Calculated properties

Calculations on a silicon–oxygen divacancy in quartz (O₂Si) (P3₂21) with HSE06 (remark: a lower state of v_O–v_Si(+2) may be missing; v_O–v_Si(+2) may not be converged) yield a charge-state transition level (+2/0) referenced to the VBM of 1.78 eV and a charge-state transition level (+2/0) under the CBM of 6.00 eV.
With PBE0, we obtain for a defect pair of an indium dopant on a tin site and a gallium dopant on a tin site in rutile O₂Sn (remark: the host may rearrange around Ga_Sn–In_Sn(0)) a charge-state transition level (0/-1) referenced to the VBM of 1.38 eV.
Calculations on the oxygen self-interstitial in Bi₃Ga₅O₁₂ (Ia3̄d) with r2SCAN with HSE06 band edges (remark: further charges may be stable) yield a charge-state transition level (0/-2) referenced to the VBM of 1.47 eV and a charge-state transition level (0/-2) under the CBM of 2.94 eV.
With HSE06, we obtain for a silver-on-mercury antisite defect in AgAlHg₂S₄ (I4̄2m) a charge-state transition level (0/-1) referenced to the VBM of 0.38 eV and a charge-state transition level (0/-1) under the CBM of 1.19 eV.
With DD-RSH-CAM, we obtain for an yttrium-on-scandium antisite defect in O₆ScY₃ (R3̄) (3b site (0, 0, 0.5)) a charge-state transition level (0/-1) referenced to the VBM of 6.86 eV, a charge-state transition level (0/-1) under the CBM of 0.68 eV, a charge-state transition level (-1/-2) referenced to the VBM of 7.07 eV and a charge-state transition level (-1/-2) under the CBM of 0.48 eV.
Calculations on the hydrogen interstitial in BaS₂ (C2/c) with HSE06 (remark: further charges may be stable) yield a charge-state transition level (+1/-1) referenced to the VBM of 1.53 eV and a charge-state transition level (+1/-1) under the CBM of 1.18 eV.
Calculations on a gadolinium dopant on a bismuth site in Bi₂O₂Se (C2/c) with HSE06 (remark: 4f levels left out) yield a charge-state transition level (+2/0) referenced to the VBM of 0.74 eV and a charge-state transition level (+2/0) under the CBM of 0.87 eV.
With HSE06, we obtain for a palladium dopant on a silicon site in β-N₄Si₃ (P6₃/m) a charge-state transition level (+1/0) referenced to the VBM of 0.38 eV, a charge-state transition level (+1/0) under the CBM of 5.38 eV, a charge-state transition level (0/-1) referenced to the VBM of 1.54 eV, a charge-state transition level (0/-1) under the CBM of 4.23 eV, a charge-state transition level (-1/-2) referenced to the VBM of 2.66 eV and a charge-state transition level (-1/-2) under the CBM of 3.11 eV.
With HSE06, we obtain for an indium dopant on a cadmium site in ordered CdSe₀.₅S₀.₅ (P3m1) (Wyck. 1b, frac. coords. 1/3 2/3 0.48) a charge-state transition level (+1/0) referenced to the VBM of 1.71 eV and a charge-state transition level (+1/0) under the CBM of 0.02 eV.
With HSE06, we obtain for Ca vacancy in BaCaMgSbP (Cmc21) (remark: further charges may be stable) a charge-state transition level (+2/-2) referenced to the VBM of 0.21 eV and a charge-state transition level (+2/-2) under the CBM of 1.09 eV.
Calculations on a potassium-on-erbium antisite defect in ErKO₂ (R3̄m) with HSE06 (remark: further charges may be stable; 4f levels left out) yield a charge-state transition level (-1/-2) referenced to the VBM of 1.20 eV and a charge-state transition level (-1/-2) under the CBM of 4.44 eV.
Calculations on a titanium dopant on a tantalum site in O₇TaY₃ (C222₁) with r2SCAN with HSE06 band edges (remark: further charges may be stable) yield a charge-state transition level (0/-1) referenced to the VBM of 0.95 eV, a charge-state transition level (0/-1) under the CBM of 4.20 eV, a charge-state transition level (-1/-2) referenced to the VBM of 4.31 eV and a charge-state transition level (-1/-2) under the CBM of 0.83 eV.